DFT results

According to r²SCAN, Ba6Sc2Al4O15 (P2/c) (at 300 K) has a cubic anharmonicity of the forces at classical thermal amplitudes as a percentage of the harmonic term of 15, a four-phonon scattering as a percentage of all scattering of heat-carrying phonons of 11 and a coherences' conductivity κC as a percentage of total lattice thermal conductivity of 31.
At the r²SCAN level, strontium tetraphosphate (Sr3P4O13) (P-1) (at a temperature of 300 K) shows a cubic anharmonicity of the forces at classical thermal amplitudes as a percentage of the harmonic term of 13, a four-phonon scattering as a percentage of all scattering of heat-carrying phonons of 30 and a coherences' conductivity κC as a percentage of total lattice thermal conductivity of 46.
According to r²SCAN, Sr3Ga3Ge2TaO14 (P321) (at a temperature of 600 K) has a cubic anharmonicity of the forces at classical thermal amplitudes as a percentage of the harmonic term of 23, a four-phonon scattering as a percentage of all scattering of heat-carrying phonons of 26 and a coherences' conductivity κC as a percentage of total lattice thermal conductivity of 55.
According to r²SCAN+rVV10, HfPbS3 (Pnma) (at a temperature of 600 K) has a cubic anharmonicity of the forces at classical thermal amplitudes as a percentage of the harmonic term of 25, a four-phonon scattering as a percentage of all scattering of heat-carrying phonons of 19 and a coherences' conductivity κC as a percentage of total lattice thermal conductivity of 24.
At the r²SCAN+U level, MnBaP2O7 (P21/c) (at a temperature of 600 K) shows a cubic anharmonicity of the forces at classical thermal amplitudes as a percentage of the harmonic term of 19, a four-phonon scattering as a percentage of all scattering of heat-carrying phonons of 30 and a coherences' conductivity κC as a percentage of total lattice thermal conductivity of 55.
At the r²SCAN+rVV10 level, InSbS (C2/m) (at a temperature of 300 K) shows a cubic anharmonicity of the forces at classical thermal amplitudes as a percentage of the harmonic term of 19, a four-phonon scattering as a percentage of all scattering of heat-carrying phonons of 11 and a coherences' conductivity κC as a percentage of total lattice thermal conductivity of 1.
At the r²SCAN level, gadolinium oxide (Gd2O3) (R-3c) (at a temperature of 300 K) shows a cubic anharmonicity of the forces at classical thermal amplitudes as a percentage of the harmonic term of 15, a four-phonon scattering as a percentage of all scattering of heat-carrying phonons of 4 and a coherences' conductivity κC as a percentage of total lattice thermal conductivity of 3.
At the r²SCAN+U+rVV10 level, V2Cs3Cl9 (P63/mmc) (at a temperature of 300 K) shows a cubic anharmonicity of the forces at classical thermal amplitudes as a percentage of the harmonic term of 25, a four-phonon scattering as a percentage of all scattering of heat-carrying phonons of 12 and a coherences' conductivity κC as a percentage of total lattice thermal conductivity of 20.
At the r²SCAN+U level, CoLa2GeO6 (P21/c) (at a temperature of 300 K) shows a cubic anharmonicity of the forces at classical thermal amplitudes as a percentage of the harmonic term of 14, a four-phonon scattering as a percentage of all scattering of heat-carrying phonons of 5 and a coherences' conductivity κC as a percentage of total lattice thermal conductivity of 11.
According to r²SCAN, NdP5 (P21/m) (at a temperature of 300 K) has a cubic anharmonicity of the forces at classical thermal amplitudes as a percentage of the harmonic term of 16, a four-phonon scattering as a percentage of all scattering of heat-carrying phonons of 4 and a coherences' conductivity κC as a percentage of total lattice thermal conductivity of 1.
At the r²SCAN+rVV10 level, Hg2GeSiAs4 (I-4) (at a temperature of 600 K) shows a cubic anharmonicity of the forces at classical thermal amplitudes as a percentage of the harmonic term of 27, a four-phonon scattering as a percentage of all scattering of heat-carrying phonons of 45 and a coherences' conductivity κC as a percentage of total lattice thermal conductivity of 26.
At the r²SCAN level, MgK2H4 (I4/mmm) (at a temperature of 300 K) shows a cubic anharmonicity of the forces at classical thermal amplitudes as a percentage of the harmonic term of 21, a four-phonon scattering as a percentage of all scattering of heat-carrying phonons of 7 and a coherences' conductivity κC as a percentage of total lattice thermal conductivity of 2.
At the r²SCAN level, Al5C3N (P63mc) (at a temperature of 600 K) shows a cubic anharmonicity of the forces at classical thermal amplitudes as a percentage of the harmonic term of 18, a four-phonon scattering as a percentage of all scattering of heat-carrying phonons of 8 and a coherences' conductivity κC as a percentage of total lattice thermal conductivity of 6.
According to r²SCAN, monoclinic nickel diphosphide (C2/c) (at a temperature of 300 K) has a cubic anharmonicity of the forces at classical thermal amplitudes as a percentage of the harmonic term of 14, a four-phonon scattering as a percentage of all scattering of heat-carrying phonons of 9 and a coherences' conductivity κC as a percentage of total lattice thermal conductivity of 0.00.
At the r²SCAN level, PdHo2BaO5 (P4/mbm) (at a temperature of 300 K) shows a cubic anharmonicity of the forces at classical thermal amplitudes as a percentage of the harmonic term of 15, a four-phonon scattering as a percentage of all scattering of heat-carrying phonons of 8 and a coherences' conductivity κC as a percentage of total lattice thermal conductivity of 15.
At the r²SCAN level, Pt4BaAs6 (C2/c) (at a temperature of 600 K) shows a cubic anharmonicity of the forces at classical thermal amplitudes as a percentage of the harmonic term of 19, a four-phonon scattering as a percentage of all scattering of heat-carrying phonons of 7 and a coherences' conductivity κC as a percentage of total lattice thermal conductivity of 4.
According to r²SCAN+U, AlFeSr2O6 (P4/mmm) (at a temperature of 600 K) has a cubic anharmonicity of the forces at classical thermal amplitudes as a percentage of the harmonic term of 22, a four-phonon scattering as a percentage of all scattering of heat-carrying phonons of 13 and a coherences' conductivity κC as a percentage of total lattice thermal conductivity of 19.
According to r²SCAN+U, Ni3V2O8 (Cmce) (at 600 K) has a cubic anharmonicity of the forces at classical thermal amplitudes as a percentage of the harmonic term of 21, a four-phonon scattering as a percentage of all scattering of heat-carrying phonons of 7 and a coherences' conductivity κC as a percentage of total lattice thermal conductivity of 11.
At the r²SCAN+U level, MnFe3O5 (Cmcm) (at 300 K) shows a cubic anharmonicity of the forces at classical thermal amplitudes as a percentage of the harmonic term of 17, a four-phonon scattering as a percentage of all scattering of heat-carrying phonons of 9 and a coherences' conductivity κC as a percentage of total lattice thermal conductivity of 12.
At the r²SCAN+rVV10 level, Mg2P2Se6 (C2/m) (at a temperature of 600 K) shows a cubic anharmonicity of the forces at classical thermal amplitudes as a percentage of the harmonic term of 23, a four-phonon scattering as a percentage of all scattering of heat-carrying phonons of 15 and a coherences' conductivity κC as a percentage of total lattice thermal conductivity of 6.
At the r²SCAN level, BaMgZnS3 (Cmcm) (at 300 K) shows a cubic anharmonicity of the forces at classical thermal amplitudes as a percentage of the harmonic term of 20, a four-phonon scattering as a percentage of all scattering of heat-carrying phonons of 10 and a coherences' conductivity κC as a percentage of total lattice thermal conductivity of 10.
At the r²SCAN level, Sm2O2S (P-3m1) (at 300 K) shows a cubic anharmonicity of the forces at classical thermal amplitudes as a percentage of the harmonic term of 15, a four-phonon scattering as a percentage of all scattering of heat-carrying phonons of 4 and a coherences' conductivity κC as a percentage of total lattice thermal conductivity of 1.
According to r²SCAN, V2TiSe4 (C2/m) (at a temperature of 300 K) has a cubic anharmonicity of the forces at classical thermal amplitudes as a percentage of the harmonic term of 18, a four-phonon scattering as a percentage of all scattering of heat-carrying phonons of 5 and a coherences' conductivity κC as a percentage of total lattice thermal conductivity of 2.
At the r²SCAN level, TiBaTeO6 (P312) (at a temperature of 600 K) shows a cubic anharmonicity of the forces at classical thermal amplitudes as a percentage of the harmonic term of 20, a four-phonon scattering as a percentage of all scattering of heat-carrying phonons of 12 and a coherences' conductivity κC as a percentage of total lattice thermal conductivity of 13.
At the r²SCAN level, gadolinium pyrosilicate (Gd2Si2O7) (C2/m) (at a temperature of 300 K) shows a cubic anharmonicity of the forces at classical thermal amplitudes as a percentage of the harmonic term of 14, a four-phonon scattering as a percentage of all scattering of heat-carrying phonons of 16 and a coherences' conductivity κC as a percentage of total lattice thermal conductivity of 4.
At the r²SCAN level, Pr3AsS5Cl2 (Cc) (at a temperature of 300 K) shows a cubic anharmonicity of the forces at classical thermal amplitudes as a percentage of the harmonic term of 18, a four-phonon scattering as a percentage of all scattering of heat-carrying phonons of 13 and a coherences' conductivity κC as a percentage of total lattice thermal conductivity of 19.
At the r²SCAN level, Rb2TiI6O18 (R-3) (at a temperature of 300 K) shows a cubic anharmonicity of the forces at classical thermal amplitudes as a percentage of the harmonic term of 16, a four-phonon scattering as a percentage of all scattering of heat-carrying phonons of 12 and a coherences' conductivity κC as a percentage of total lattice thermal conductivity of 31.
According to r²SCAN+rVV10, Sr5BaTe6 (C2/m) (at a temperature of 600 K) has a cubic anharmonicity of the forces at classical thermal amplitudes as a percentage of the harmonic term of 29 and a four-phonon scattering as a percentage of all scattering of heat-carrying phonons of 20.
At the r²SCAN+U level, MnMg2AsO6 (P1) (at a temperature of 600 K) shows a cubic anharmonicity of the forces at classical thermal amplitudes as a percentage of the harmonic term of 19, a four-phonon scattering as a percentage of all scattering of heat-carrying phonons of 6 and a coherences' conductivity κC as a percentage of total lattice thermal conductivity of 12.
According to r²SCAN+rVV10, Ga4SnSb2Se (I-42m) (at 600 K) has a cubic anharmonicity of the forces at classical thermal amplitudes as a percentage of the harmonic term of 26, a four-phonon scattering as a percentage of all scattering of heat-carrying phonons of 22 and a coherences' conductivity κC as a percentage of total lattice thermal conductivity of 3.
According to r²SCAN, Sn3Ti5 (P63/mcm) (at a temperature of 600 K) has a cubic anharmonicity of the forces at classical thermal amplitudes as a percentage of the harmonic term of 20, a four-phonon scattering as a percentage of all scattering of heat-carrying phonons of 12 and a coherences' conductivity κC as a percentage of total lattice thermal conductivity of 10.
At the r²SCAN+rVV10 level, MoTeS (R3m) (at a temperature of 300 K) shows a cubic anharmonicity of the forces at classical thermal amplitudes as a percentage of the harmonic term of 13, a four-phonon scattering as a percentage of all scattering of heat-carrying phonons of 3 and a coherences' conductivity κC as a percentage of total lattice thermal conductivity of 0.00.